DFT results

- ReBiPbO7 in R-3, rhombohedral: r2SCAN+rVV10 cell volume V (hexagonal axes) 969.6 Å³, number of atoms in the cell 60, volume per atom 16.16 Å³
- zinc-blende GaAs in F-43m: r2SCAN meta-GGA cell volume V 182.1 Å³, number of atoms in the cell 8
- Au2BaGeTe4 in I222, orthorhombic: r2SCAN+SOC cell volume V (16 atoms) 545.6 Å³
- Cu4EuP3 in P4/mmm, tetragonal: r2SCAN meta-GGA cell volume V (Z = 1) 119.4 Å³
- ordered In0.6Ga0.4As0.2P0.8 in R3m, rhombohedral: DFT (PBEsol) cell volume V (hexagonal axes) 713.4 Å³, number of atoms in the cell 30
- Sc2Sr2Se5 in Ima2, orthorhombic: r2SCAN meta-GGA cell volume V 1053 Å³, number of formula units Z 4, volume per atom 29.24 Å³
- SnSc2 in P4/nmm, tetragonal: MACE-MPA-0 (machine-learned potential) cell volume V 144.3 Å³, number of formula units Z 2, volume per atom 24.04 Å³
- InPd9 in C2, monoclinic: DFT (PBE) cell volume V 316.2 Å³, number of formula units Z 2
- AlScBN3 in P3m1, trigonal: DFT-LDA cell volume V (6 atoms) 59.10 Å³
- PdPm2RaO5 in P4/mbm, tetragonal: r2SCAN meta-GGA cell volume V 271.3 Å³, number of atoms in the cell 18
- ReTiSe4 in P2/m, monoclinic: r2SCAN+rVV10 cell volume V (6 atoms) 124.6 Å³
- Sc2C3N6 in C2/m, monoclinic: DFT (PBEsol) cell volume V 236.3 Å³, number of atoms in the cell 22